Calculated properties

| Crystal | Symmetry | Functional | Result |
|---|---|---|---|
| Pd5ZnSe | P4/mmm | DFT-r2SCAN | total magnetic moment 0.00 μB/formula unit |
| α-germanium monosulfide | - | rev-vdW-DF2 | net moment per formula unit 0.00 μB |
| Ge2HS4Br | P1 | r2SCAN+D4 | magnetic moment 0.00 μB/formula unit |
| BiScHf2O8 | Imm2 | DFT-r2SCAN | net moment per formula unit 0.00 μB |
| InTe2O5F | C222_1 | DFT-r2SCAN | total spin moment 0.00 μB per formula unit |
| Rh(CO2)(CO3) | P-1 | r2SCAN+rVV10 | magnetic moment 0.00 μB/formula unit |
| lead manganite | P4mm | r2SCAN+U | magnetic moment 3.01 μB/formula unit |
| Rb3Sn2HO3 | P-3m1 | vdW-DF3-opt2 | net magnetic moment 0.00 μB per formula unit |